Simulation summary

1. CuFeO(OH)₂F (Cc, monoclinic), transition: Néel: r2SCAN linear response mean-field Néel temperature by linear response 664 K, Curie-Weiss temperature by linear response -669 K, magnon bandwidth by linear response 127 meV, magnon speed by linear response 36.2 km/s